{"compound": "cubic LiIn", "space_group": "Pm-3m, No. 221", "method": "GGA-PBE", "unit cell volume [Å³]": 39.15, "number of formula units Z": 1}
{"compound": "CdHgZn3Se5", "space_group": "Imm2", "method": "LDA", "unit cell volume (20 atoms) [Å³]": 481.5}